Computed values

r2SCAN predicts that Zr2Al [Cmcm] has a formation energy from the elements of -0.3 eV per atom.
rev-vdW-DF2 gives MgAl2Se4 [R-3m] a formation energy from the elements of -1.0 eV per atom.
r2SCAN predicts that CuAs2Se [P3m1] (remark: doubtful: it includes the strain energy of another functional's geometry) has a formation energy from the elements of -0.1 eV per atom.
HSE06 predicts that Ag2HgGeS4 [Pc] has a formation energy from the elements of -0.3 eV per atom.